Calculated properties

With r2SCAN, we obtain for Ba2CuGeSi2 (Fmmm, orthorhombic) an energy above the ground-state hull of 1 meV per atom, a cohesive energy Ec of 4.06 eV/atom, a Fermi-level density of states of 0.16 per eV per atom, a bare linear specific-heat coefficient γb of 2.22 mJ/(mol K²) and a volumetric mass density of 5.02 g/cm³. Calculations on Y2Zn2Se5 (P-4m2, tetragonal) with PET-MAD, harmonic, at constant volume, on a structure that the potential relaxed and DFT didn't yield a harmonic vibrational heat capacity at T = 298 K using a machine-learning force field (MLFF) of 214.2 J/(mol K). With r2SCAN+rVV10, we obtain for amorphous GeTe (remark: a learned potential made the glass) a vibrational entropy at 300 K of 5.44 k_B per atom and a zero-point energy of 21.2 meV per atom. With r2SCAN+rVV10, we obtain for Y6Bi2AsTe3 (C2/m, monoclinic) an energy above the ground-state hull of 18 meV per atom, a cohesive energy Ec of 4.97 eV/atom, a Fermi-level density of states of 0.35 per eV per atom, a bare linear specific-heat coefficient γb of 9.8 mJ/(mol K²), a volumetric mass density of 6.72 g/cm³ and an E_form (SOC) of -1.481 eV/atom. Calculations on a-Si0.5La0.39Zr0.11O1.313N0.328 with r2SCAN+rVV10 (remark: a learned potential made the glass) yield a vibrational entropy at 300 K of 2.21 k_B per atom and a zero-point energy of 81.6 meV per atom. Calculations on BeO (F-43m) with r2SCAN yield an isochoric molar heat capacity at 50 K of 0.2 J/(mol K), an isochoric molar heat capacity at 100 K of 2.6 J/(mol K), an isochoric molar heat capacity at 200 K of 13.6 J/(mol K), an isochoric molar heat capacity at 298 K of 24.8 J/(mol K), an isochoric molar heat capacity at 600 K of 40.8 J/(mol K) and an isochoric molar heat capacity at 1000 K of 46.4 J/(mol K). Experiment gives BeO (hexagonal, P63mc) a heat capacity of 25.8 J/(mol K) (ceramic, 99.5% pure). With r2SCAN, we obtain for CuIrF6 (P-1, triclinic) an isochoric molar heat capacity at 50 K of 32.0 J/(mol K), an isochoric molar heat capacity at 100 K of 80.0 J/(mol K), an isochoric molar heat capacity at 200 K of 137.6 J/(mol K), an isochoric molar heat capacity at 298 K of 164.0 J/(mol K), an isochoric molar heat capacity at 600 K of 188.8 J/(mol K) and an isochoric molar heat capacity at 1000 K of 196.0 J/(mol K). Calculations on Gd2OSe2 (Pnma, orthorhombic) with r2SCAN yield an isochoric molar heat capacity at 50 K of 41.5 J/(mol K), an isochoric molar heat capacity at 100 K of 79.0 J/(mol K), an isochoric molar heat capacity at 200 K of 106.0 J/(mol K), an isochoric molar heat capacity at 298 K of 115.0 J/(mol K), an isochoric molar heat capacity at 600 K of 122.0 J/(mol K) and an isochoric molar heat capacity at 1000 K of 124.0 J/(mol K). With r2SCAN, we obtain for Ti3Ir2Cu (Cmmm, orthorhombic) an energy above the ground-state hull of 12 meV per atom, a cohesive energy Ec of 6.06 eV/atom, a Fermi-level density of states of 0.47 per eV per atom, a bare linear specific-heat coefficient γb of 6.72 mJ/(mol K²), a volumetric mass density of 11.2 g/cm³ and an E_form (SOC) of -0.696 eV/atom. With r2SCAN, we obtain for Gd4Hf3O12 (P-1, triclinic) an isochoric molar heat capacity at 50 K of 66 J/(mol K), an isochoric molar heat capacity at 100 K of 167 J/(mol K), an isochoric molar heat capacity at 200 K of 308 J/(mol K), an isochoric molar heat capacity at 298 K of 378 J/(mol K), an isochoric molar heat capacity at 600 K of 445 J/(mol K) and an isochoric molar heat capacity at 1000 K of 464 J/(mol K). Calculations on Ru2GeAs (Pmc21) with r2SCAN yield an energy above the ground-state hull of 18 meV per atom, a cohesive energy Ec of 5.12 eV/atom, a Fermi-level density of states of 0.36 per eV per atom, a bare linear specific-heat coefficient γb of 3.44 mJ/(mol K²) and a volumetric mass density of 9.79 g/cm³. Calculations on V2CSn MAX phase (P63/mmc) with PBEsol+DMFT yield an electronic specific heat coefficient Cel/T of 8.440 mJ/(mol K²).